First-principles data

* CsHBrI [Pm]: PET-MAD-S 1.6 (machine-learned potential) volume of the conventional unit cell (Z = 1) 171.5 Å³
* TaNbP2 [Cm]: DFT-PBEsol cell volume V (24 atoms) 372.0 Å³
* ZrScMgYO6 [R3]: DFT-r2SCAN cell volume (hexagonal axes) 369.6 Å³, number of formula units Z 3
* rhombohedral AlF3: PET-OMAD-S (machine-learned potential) conventional cell volume (hexagonal axes) 268.5 Å³, number of formula units Z 6
* InSc3S [Pnma]: r2SCAN+rVV10 volume of the unit cell (20 atoms) 430.6 Å³
* Cu3TaTe2Se2 [Cmm2]: r2SCAN+rVV10 cell volume V (16 atoms) 382.7 Å³, volume per atom 23.92 Å³
* Cs2I3BrF2 [I4mm]: DFT-PBEsol cell volume V (Z = 2) 584.6 Å³
* Al2NiFe [P4/mmm]: SevenNet-0 (machine-learned potential) unit cell volume 47.42 Å³, number of formula units Z 1